At the DFT (r2SCAN) level, Nb2V5Mo5 [C2/m] shows a logarithmic volume derivative of the magnetic moment of 15.1 and an incompressibility K of 211 GPa.
At the DFT (r2SCAN) level, europium zirconium sulfide (EuZrS3) [Pnma, #62] shows a logarithmic volume derivative of the magnetic moment of 0.07 and an incompressibility K of 58.4 GPa.
According to DFT (r2SCAN), intermetallic Y12Ru6In [Im-3, #204] has a logarithmic volume derivative of the magnetic moment of 5.22 and an incompressibility K of 60.2 GPa.
According to r2SCAN+rVV10, strontium calcium gallium nitride (SrCa2GaN) [P4/mmm, #123] has a logarithmic volume derivative of the magnetic moment of -0.20 and an incompressibility K of 50.3 GPa.
At the DFT (r2SCAN) level, intermetallic MgRh3In3 [R-3m, #166] shows a logarithmic volume derivative of the magnetic moment of 2.46 and an incompressibility K of 132 GPa.
At the DFT (r2SCAN) level, intermetallic FeNiRh [I4mm, #107] shows a logarithmic volume derivative of the magnetic moment of 0.43 and an incompressibility K of 205 GPa.
According to DFT (r2SCAN), intermetallic NdCdTl [P63/mmc, #194] (remark: 4f moments left out) has a logarithmic volume derivative of the magnetic moment of -2.43 and an incompressibility K of 56.8 GPa.
According to DFT (r2SCAN), intermetallic YMn3Ni2 [Cmmm, #65] has a logarithmic volume derivative of the magnetic moment of 0.73 and an incompressibility K of 95.5 GPa.
According to DFT (r2SCAN), intermetallic Zr6CoPd [I4/mmm, #139] has a logarithmic volume derivative of the magnetic moment of 1.26 and an incompressibility K of 109 GPa.
According to DFT (r2SCAN), V2MnCoIr2Al2 [P-4m2] has a logarithmic volume derivative of the magnetic moment of 1.98 and an incompressibility K of 186 GPa.
At the DFT (r2SCAN) level, Mg2FeCo3 [R-3m] shows a logarithmic volume derivative of the magnetic moment of 0.51 and an incompressibility K of 121 GPa.
According to DFT (r2SCAN), intermetallic MnSn2 [Fddd, #70] has a logarithmic volume derivative of the magnetic moment of 1.04 and an incompressibility K of 54.4 GPa.
At the DFT (r2SCAN) level, L12 La3In shows a logarithmic volume derivative of the magnetic moment of 8.07 and an incompressibility K of 36.3 GPa.
According to DFT (r2SCAN), intermetallic MnIr4 [I4/m, #87] has a logarithmic volume derivative of the magnetic moment of 1.01 and an incompressibility K of 296 GPa.
At the DFT (r2SCAN) level, intermetallic Zr2CrAl3 [P63/mmc, #194] shows a logarithmic volume derivative of the magnetic moment of 0.75 and an incompressibility K of 115 GPa.
According to DFT (r2SCAN), Sc2CoNi2 [Immm] has a logarithmic volume derivative of the magnetic moment of 0.95 and an incompressibility K of 118 GPa.
According to DFT (r2SCAN), intermetallic Eu3Ga5 [Cmcm, #63] has a logarithmic volume derivative of the magnetic moment of 0.02 and an incompressibility K of 50.9 GPa.
According to DFT (r2SCAN), scandium aluminum oxide (Sc6Al2O) [Fm-3m, #225] has a logarithmic volume derivative of the magnetic moment of 1.31 and an incompressibility K of 83.8 GPa.
According to r2SCAN+rVV10, intermetallic Ba2AgAl [R3m, #160] has a logarithmic volume derivative of the magnetic moment of -3.09 and an incompressibility K of 11.6 GPa.
At the DFT (r2SCAN) level, Ni3Cu [Cmmm] shows a logarithmic volume derivative of the magnetic moment of 1.14 and an incompressibility K of 204 GPa.
According to DFT (r2SCAN), LaVOTe2 [C2/m, #12] has a logarithmic volume derivative of the magnetic moment of 0.59 and an incompressibility K of 62.6 GPa.
According to DFT (r2SCAN), intermetallic Fe5Al6 [Immm, #71] has a logarithmic volume derivative of the magnetic moment of 1.14 and an incompressibility K of 127 GPa.
At the DFT (r2SCAN) level, MnTe2 [Pnnm] shows a logarithmic volume derivative of the magnetic moment of 0.31 and an incompressibility K of 36.3 GPa. When MnTe2 (Pnnm) is measured, the bulk modulus is 36 GPa (marcasite).
At the DFT (r2SCAN) level, intermetallic LaNi4Au [P-6m2, #187] shows a logarithmic volume derivative of the magnetic moment of 1.87 and an incompressibility K of 139 GPa.
According to DFT (r2SCAN), intermetallic Ti2VPd [P4/mmm, #123] has a logarithmic volume derivative of the magnetic moment of 4.04 and an incompressibility K of 139 GPa.
At the DFT (r2SCAN) level, intermetallic La4CoIn12 [Im-3m, #229] shows a logarithmic volume derivative of the magnetic moment of 12.0 and an incompressibility K of 57.4 GPa.
According to r2SCAN+U, zirconium vanadium oxide (ZrV2O6) [Cm, #8] has a logarithmic volume derivative of the magnetic moment of 0.26 and an incompressibility K of 159 GPa.
At the DFT (r2SCAN) level, Sr6Zn2Al [Immm] shows a logarithmic volume derivative of the magnetic moment of 0.12.